Computed values

Cd6PtO8 in Fm-3m by HSE06 hybrid DFT → unit cell volume 811.8 Å³, number of formula units Z 4, volume per atom 13.53 Å³
TlGaF4 in C2/c by HSE06 hybrid DFT → unit cell volume 364.1 Å³, number of formula units Z 4, volume per atom 15.17 Å³
CaLa2Zn3 in P4/mmm by DFT (PBEsol) → unit cell volume (6 atoms) 148.5 Å³, volume per atom 24.75 Å³
Ni2ZrSn in Fm-3m by HSE06+D3 → unit cell volume 233.6 Å³, number of atoms in the cell 16
Ti3WC2N2 in R-3m by DFT (PBEsol) → unit cell volume (hexagonal axes) 232.5 Å³, number of formula units Z 3, volume per atom 9.687 Å³
ordered Sn0.25Ge0.25Si0.5S2 in Pmmm by PBE+D3 → unit cell volume (12 atoms) 237.3 Å³
defect chalcopyrite mercury thiogallate by DFT (PBEsol) → unit cell volume (14 atoms) 310.8 Å³, volume per atom 22.20 Å³
Zn2Ru2O5 in P-1 by r2SCAN meta-GGA → unit cell volume (9 atoms) 100.5 Å³
Ge2S3 in R-3m by rVV10 → unit cell volume (hexagonal axes, 15 atoms) 303.1 Å³, volume per atom 20.20 Å³
W6Ag in R-3 by r2SCAN meta-GGA → unit cell volume (hexagonal axes, Z = 3) 336.4 Å³
ordered Hg0.4Cd0.6Te in R3m by DFT (PBEsol) → unit cell volume (hexagonal axes) 1032 Å³, number of atoms in the cell 30
V4Ni2C in Fd-3m by r2SCAN meta-GGA → unit cell volume (Z = 16) 1282 Å³